trigonal Al2CaGe2 (P-3m1), (0001) slab, Al-terminated, with Ge beneath | r²SCAN | work function 4.19 eV
tetragonal AgIn4 (I4/m), (110) slab, film 19.5 angstroms in thickness | HSE (remark: doubtful: the cells may differ in a second way, such as a distortion that only some of them made, so their differences needn't come from the stated change) | work function 3.93 eV
tetragonal WGe2 (tungsten digermanide) (I4/mmm), (101) slab, film 15.3 angstroms in thickness | r²SCAN+SOC | work function 4.94 eV
tetragonal Ag2Y (I4/mmm), (101) slab, terminated by half a layer of Ag, with Ag beneath | r²SCAN | work function 3.96 eV
orthorhombic AlGaSn2Sr3 (Imm2), (001) slab, Sr-terminated, with Sn beneath | r²SCAN | work function 2.11 eV
rhombohedral C2LaPa (R-3m), (01-18) slab | r²SCAN | work function 2.21 eV
CoPt2Pd (R-3m), (11-20) surface, 5.4 Å film | HSE12 | work function 5.02 eV
Sr2Pt2Al3 (C2/m), (100) surface, 9.7 Å film | SOGGA | work function 3.00 eV
rhombohedral Al2C3Hf5 (R-3m), (10-11) slab, Al-terminated, with Hf, Hf, C, C and Hf beneath | r²SCAN | work function 3.81 eV
hexagonal Sc5Sn3 (P6_3/mcm), (0001) slab, terminated by half a layer of Sc, with Sc3Sn3 beneath | r²SCAN | work function 2.92 eV
monoclinic O8Sb3Sm8 (C2/m), (201) slab | r²SCAN | work function 2.51 eV
rhombohedral Fe3Ni (R-3m), (0001) slab, film 4.8 angstroms in thickness | r²SCAN | work function 4.09 eV
orthorhombic NiSbSn (Pmn2_1), (100) slab, film 10.3 angstroms in thickness | mBEEF | work function 4.58 eV
rhombohedral P2YZr (R-3m), (10-10) slab, film 11.0 angstroms in thickness | HSE | work function 3.87 eV
cubic V3W (Fm-3m), (331) slab | r²SCAN | work function 4.31 eV
FeCoSn4 (I422), (101) surface, ending in Sn over Co | r²SCAN | work function 4.20 eV
Ta3Pd2 (I4/mmm), (001) surface, ending in Pd over Ta | r²SCAN | work function 4.43 eV
Zn3SbTe2 (Cmc21), (100) surface | r²SCAN | work function 5.44 eV
orthorhombic CuGeTi (Pnma), (001) slab, terminated by half a layer of Cu, with Cu beneath | r²SCAN | work function 4.31 eV
tetragonal Co3FeSc4 (I4/mmm), (100) slab, film 8.7 angstroms in thickness | HISS | work function 3.89 eV
tetragonal Ru2Sc3Sn (P4/mmm), (101) slab, Ru-terminated, with Sc beneath | r²SCAN | work function 3.57 eV
cubic TiVW2 (Fm-3m), (210) slab | r²SCAN | work function 4.12 eV
Hf5S8 (C2/m), (001) surface, ending in 2 S over 3 Hf | r²SCAN | work function 4.07 eV
Fe3PtN (Pm-3m), (310) surface | r²SCAN | work function 4.24 eV